{"formula": "TlAg2ICl6", "sg": "P1", "xc": "r²SCAN+rVV10", "Vzz at the Tl nucleus [×10²¹ V/m²]": -21.9, "asymmetry parameter η of the Tl EFG tensor": 0.99, "Vzz at the I nucleus [×10²¹ V/m²]": 171, "asymmetry parameter η of the I EFG tensor": 0.13, "absolute value of the nuclear quadrupole coupling constant of iodine [MHz]": 2851, "highest-frequency I NQR line [MHz]": 852}